Calculated properties

Formula  Symmetry  System  Method  Remark  Result
(100)-oriented Pt4Cu3 surface  I4/mmm, #139  d_slab = 6.8 Å  HSE06 hybrid DFT  doubtful: it includes the strain energy of another functional's geometry  specific surface energy 1.73 J m⁻²
TaMoPt6  Pmm2, #25  -  r2SCAN meta-GGA  -  calculated bandgap energy 0.00 eV
CoRh  Pmma, #51  -  r2SCAN with spin–orbit coupling  -  orbital magnetic moment of cobalt with spins along the a axis 0.093 Bohr magnetons
AgMgSnSe4  Imma, #74  -  r2SCAN+rVV10  -  absorption cross section per particle volume (C_abs/V) for a small sphere immersed in water, 400 to 700 nm 9.6 μm²/μm³; absorption cross section per particle volume (C_abs/V) for a small sphere immersed in water, 700 to 1350 nm 13 μm²/μm³
Mo3Te4  R-3  -1% uniaxial strain along [0001]  r2SCAN+D3(BJ)-ATM  -  strain energy Es 0.239 meV per atom; uniaxial stress (tension positive) -0.315 GPa
NbCoSn half-Heusler  -  H_i  r2SCAN meta-GGA  -  binding energy Eb of one inserted H atom -1.04 eV; effective volume of one added hydrogen atom 3.0 Å3; ΔM_tot of the cell on adding one H atom 0.00 Bohr magnetons
CrRh4Ga3  R-3m  neutral Ga vacancy (14-fold site), 32-atom cell  r2SCAN+rVV10  -  density of states within about 0.4 eV of the Fermi energy 0.452 states/eV per atom; DOS spin polarization near EF 54.72 %; total spin moment ms of the cell 12.05 Bohr magnetons; largest on-site spin moment 2.945 Bohr magnetons
Y6C2Se2S  C2/m, #12  -  r2SCAN meta-GGA  -  plasma frequency 2.93 eV; rms electron group velocity at EF 4.92 ×10⁵ m/s; electrical resistivity times electron MFP 29.2 ×10⁻¹⁶ Ω m²; lowest free-carrier plasma energy 2.21 eV; largest principal plasma frequency 3.39 eV; figure of merit ρλ along the optimal transport axis 22.2 ×10⁻¹⁶ Ω m²